r2SCAN+rVV10 with HSE06 band edges run on rhombohedral CuAlO2(01-12) with an AlAs(110) overlayer finished: VBO (AlAs relative to CuAlO2) = 0.904 eV, CBO (AlAs relative to CuAlO2) = -0.613 eV
r2SCAN+rVV10 with HSE06 band edges run on BaPdS2(010) with an AlInN2(110) [wurtzite (10-10)] overlayer, fit 2 finished: VBO (AlInN2 relative to BaPdS2) = -0.176 eV, CBO (AlInN2 relative to BaPdS2) = 1.14 eV
r2SCAN+rVV10 with HSE06 band edges run on TiO2(110) (P42/mnm) with a CdSnP2(101) overlayer finished: VBO (CdSnP2 relative to TiO2) = 2.53 eV, CBO (CdSnP2 relative to TiO2) = 0.36 eV
r2SCAN+rVV10 with HSE06 band edges run on I-4 ZnIn2Te4(100) on F-43m AlSb(100) finished: VBO (ZnIn2Te4 relative to AlSb) = -0.04 eV, CBO (ZnIn2Te4 relative to AlSb) = -0.15 eV
r2SCAN+rVV10 with HSE06 band edges run on BaZnO2(0001) with a ZnGa2O4(111) overlayer finished: VBO (ZnGa2O4 relative to BaZnO2) = -0.74 eV, CBO (ZnGa2O4 relative to BaZnO2) = -0.30 eV
r2SCAN+rVV10 with HSE06 band edges run on c-BN(100) with a Ga2AsP(001) [zincblende (100)] overlayer finished: VBO (Ga2AsP relative to BN) = 0.994 eV, CBO (Ga2AsP relative to BN) = -3.04 eV
r2SCAN+rVV10 with HSE06 band edges run on P-4m2 AlGaAs2(112) [zincblende (110)] on Pnma LaLuO3(100) finished: VBO (AlGaAs2 relative to LaLuO3) = 2.68 eV, CBO (AlGaAs2 relative to LaLuO3) = -2.13 eV
r2SCAN+rVV10 with HSE06 band edges run on MgS(100) with a Cr2O3(01-12) overlayer finished: VBO (Cr2O3 relative to MgS) = -0.429 eV, CBO (Cr2O3 relative to MgS) = 0.281 eV
r2SCAN+rVV10 with HSE06 band edges run on tetragonal HfO2(001) with a ZnGeO3(0001) overlayer finished: VBO (ZnGeO3 relative to HfO2) = 1.27 eV, CBO (ZnGeO3 relative to HfO2) = -0.569 eV
r2SCAN+rVV10 with HSE06 band edges run on R-3m NaScO2(0001) on R-3m SrCN2(01-12) finished: VBO (NaScO2 relative to SrCN2) = -0.32 eV, CBO (NaScO2 relative to SrCN2) = 1.06 eV
r2SCAN+rVV10 with HSE06 band edges run on ZnGeP2(110) with an AgAlS2(110) overlayer (remark: not checked against measurements) finished: VBO (AgAlS2 relative to ZnGeP2) = -1.21 eV, CBO (AgAlS2 relative to ZnGeP2) = 0.11 eV
r2SCAN+rVV10 with HSE06 band edges run on CaZn2As2(0001) with a hexagonal CdSe(10-10) overlayer finished: VBO (CdSe relative to CaZn2As2) = -1.04 eV, CBO (CdSe relative to CaZn2As2) = -0.793 eV
r2SCAN+rVV10 with HSE06 band edges run on R-3m KSmS2(10-14) on Cmcm BaCu4S3(011) (remark: 4f levels left out) finished: VBO (KSmS2 relative to BaCu4S3) = -1.21 eV, CBO (KSmS2 relative to BaCu4S3) = 1.01 eV
r2SCAN+rVV10 with HSE06 band edges run on R-3m CuAlO2(01-12) on I-42d AgGaS2(101), fit 2 finished: VBO (CuAlO2 relative to AgGaS2) = 0.192 eV, CBO (CuAlO2 relative to AgGaS2) = 1.42 eV
r2SCAN+rVV10 with HSE06 band edges run on P63mc BeO(11-20) on R-3m CdCN2(11-20) finished: VBO (BeO relative to CdCN2) = -2.54 eV, CBO (BeO relative to CdCN2) = 3.46 eV
r2SCAN+rVV10 with HSE06 band edges run on ferroelectric orthorhombic HfO2(110) with an AlSb(110) overlayer finished: VBO (AlSb relative to HfO2) = 4.29 eV, CBO (AlSb relative to HfO2) = -0.199 eV
r2SCAN+rVV10 with HSE06 band edges run on Pbam PbZrO3(001) on Fm-3m MgO(100) finished: VBO (PbZrO3 relative to MgO) = 0.536 eV, CBO (PbZrO3 relative to MgO) = -2.62 eV
r2SCAN+rVV10 with HSE06 band edges run on CaPtO3(110) with a Rb2TeCl6(110) overlayer finished: VBO (Rb2TeCl6 relative to CaPtO3) = -0.26 eV, CBO (Rb2TeCl6 relative to CaPtO3) = -0.29 eV
r2SCAN+rVV10 with HSE06 band edges run on I-42d CuAlTe2(001) on Pm-3m BaSnO3(100), fit 2 finished: VBO (CuAlTe2 relative to BaSnO3) = 0.824 eV, CBO (CuAlTe2 relative to BaSnO3) = 0.351 eV
r2SCAN+rVV10 with HSE06 band edges run on ScF3(110) with an AlF3(11-20) overlayer, fit 2 finished: VBO (AlF3 relative to ScF3) = -0.585 eV, CBO (AlF3 relative to ScF3) = 1.37 eV
r2SCAN+rVV10 with HSE06 band edges run on BeO(10-10) with a NaHoS2(0001) overlayer (remark: 4f levels left out) finished: VBO (NaHoS2 relative to BeO) = 4.26 eV, CBO (NaHoS2 relative to BeO) = -2.23 eV
r2SCAN+rVV10 with HSE06 band edges run on LiCl(100) with a KF(100) overlayer finished: VBO (KF relative to LiCl) = -1.72 eV, CBO (KF relative to LiCl) = -1.22 eV
r2SCAN+rVV10 run on InP(100) with a cubic CdSe(100) overlayer, fit 2 finished: VBO (CdSe relative to InP) = -0.11 eV
r2SCAN+rVV10 run on CdGeAs2(110) with a CdSiAs2(110) overlayer (remark: not checked against measurements) finished: VBO (CdSiAs2 relative to CdGeAs2) = -0.23 eV, CBO (CdSiAs2 relative to CdGeAs2) = 0.76 eV
r2SCAN+rVV10 with HSE06 band edges run on Fm-3m AgCl(100) on Fd-3m Ge(110), fit 2 finished: VBO (AgCl relative to Ge) = -1.48 eV, CBO (AgCl relative to Ge) = 0.213 eV
r2SCAN+rVV10 with HSE06 band edges run on SnO2(100) with a cubic ZnS(110) overlayer finished: VBO (ZnS relative to SnO2) = 2.15 eV, CBO (ZnS relative to SnO2) = 2.70 eV
r2SCAN+rVV10 with HSE06 band edges run on BaAgSb(0001) with a CaTiSiO5(100) overlayer finished: VBO (CaTiSiO5 relative to BaAgSb) = -4.89 eV, CBO (CaTiSiO5 relative to BaAgSb) = -0.508 eV
r2SCAN+rVV10 with HSE06 band edges run on MgSe(100) with a BiOI(001) overlayer finished: VBO (BiOI relative to MgSe) = -1.71 eV, CBO (BiOI relative to MgSe) = -2.23 eV
r2SCAN+rVV10 with HSE06 band edges run on Pnma PbCl2(100) on Fm-3m BaSe(100) finished: VBO (PbCl2 relative to BaSe) = -0.93 eV
r2SCAN+rVV10 with HSE06 band edges run on Sr2PdO3(001) with an InSiTe3(0001) overlayer finished: VBO (InSiTe3 relative to Sr2PdO3) = 0.21 eV, CBO (InSiTe3 relative to Sr2PdO3) = -0.95 eV
r2SCAN+rVV10 with HSE06 band edges run on P4/nmm BaHBr(101) on F-43m ZnSe(110) finished: VBO (BaHBr relative to ZnSe) = -1.23 eV, CBO (BaHBr relative to ZnSe) = 0.505 eV
r2SCAN+rVV10 with HSE06 band edges run on AgIn5Se8(001) with a V2Se9(110) overlayer finished: VBO (V2Se9 relative to AgIn5Se8) = 0.222 eV, CBO (V2Se9 relative to AgIn5Se8) = 0.575 eV